Computed values

With r²SCAN, we obtain for MnCoPt (No. 8) a ΔE<sub>f</sub> of -0.21 eV/atom.
With r2SCAN+U, we obtain for La2ScTiO6 (P21/c) a distance between the nearest titanium and oxygen atoms of 2.04 Å, a distance between the nearest scandium and oxygen atoms of 2.09 Å and a distance between the nearest lanthanum and oxygen atoms of 2.40 Å.
Calculations on rhombohedral Al<sub>4</sub>C<sub>3</sub> with r2SCAN+rVV10 yield a maximum acousto-optic figure of merit M<sub>2</sub> for longitudinal waves of 3.31 10⁻¹⁵ s³/kg, a maximum Brillouin figure of merit n⁷p²/(ρv) of 141 10⁻⁹ m² s/kg, an orientation-averaged dn/dp of -4.29 10⁻³ per GPa and a highest photoelastic stress coefficient of 8.98 per TPa.
With r²SCAN, we obtain for BaCdAs<sub>2</sub>O<sub>7</sub> (No. 2) (absolute temperature 300 K) a cutoff frequency for 50% of the phonon heat transport of 41 cm^-1 and a cutoff frequency for 90% of the phonon heat transport of 183 cm^-1.
Calculations on Eu2CuO4 (I4/mmm) with HSE yield a computed band gap of 2.50 eV. In the lab, Eu2CuO4 (I4/mmm) shows a band gap of 1.7 eV.
Calculations on manganese-site iron in MnS (No. 119) (1/16 substitution) with v2-sregTM yield a net spin magnetisation per cell of 1.007 μB and a largest atomic spin magnetic moment of 4.158 μB.
Calculations on Ti2WMoC4 (C2/m) with r²SCAN yield a mean distance d<sub>avg</sub> of the 6 nearest atoms from the W site of 2.165 Å.
With HSE, we obtain for MnTe (No. 62) a computed band gap of 2.78 eV. As measured, MnTe (NiAs type, P63/mmc) has a band gap of 1.3 eV (bulk crystal).
Calculations on Hf4NiSi (P4/mcc) with r²SCAN yield a plasma frequency of 2.72 eV, a Fermi-surface rms average of v<sub>F</sub> of 2.73 ×10⁵ m/s, a ρλ of 20.4 ×10⁻¹⁶ Ω m², a minimum unscreened plasma frequency of 2.21 eV, an ω<sub>p</sub>,max of 3.52 eV and a resistivity–mean free path product along the best axis of 13.2 ×10⁻¹⁶ Ω m².
With r²SCAN, we obtain for KNaMg2Si4O10F2 (C2/m) a potassium 3p occupation number per atom of 6.0, a centroid of the occupied K 3p PDOS (E<sub>VBM</sub> = 0) of -11.19 eV, a silicon 3p occupation number per atom of 0.9, a centroid of the occupied Si 3p PDOS (E<sub>VBM</sub> = 0) of -4.28 eV, an oxygen 2p occupation number per atom of 5.2 and a centroid of the occupied O 2p PDOS (E<sub>VBM</sub> = 0) of -2.37 eV.
Calculations on Mg<sub>2</sub>MnCdSeTe<sub>3</sub> (No. 6) with r²SCAN (remark: not the ground state) yield a hole effective mass m<sub>h</sub>* harmonically averaged over directions of 0.459 m0 and a largest atomic spin magnetic moment of 4.416 μB.
Calculations on Sr<sub>6</sub>CuZn<sub>5</sub> (No. 65) with r²SCAN (remark: metallic, and in good metals electrons carry most of the heat) yield a K/G of 1.63, a longitudinal wave speed c<sub>L</sub> of 3.45 km s⁻¹, a v<sub>t</sub> of 2.00 km s⁻¹, a mean sound velocity v<sub>m</sub> of 2.22 km s⁻¹, a Debye temperature θ<sub>D</sub> of 216 K and a minimum lattice thermal conductivity of 0.44 W/(m K).